Simulation summary

[r²SCAN] rhombohedral praseodymium orthoaluminate, calculated at 300 K: a-axis κ_ph within one 100 nm crystallite = 6.0 W/m·K, lattice contribution to the thermal conductivity along b within one grain of size 100 nm = 6.0 W/m·K, intragrain lattice thermal conductivity along c for a grain size of 100 nm = 8.3 W/m·K
[r2SCAN+rVV10] Ba6SeS5 (No. 12), calculated at 600 K: a-axis κ_ph within one 100 nm crystallite = 1.7 W/m·K, lattice contribution to the thermal conductivity along b within one grain of size 100 nm = 1.6 W/m·K, intragrain lattice thermal conductivity along c for a grain size of 100 nm = 1.7 W/m·K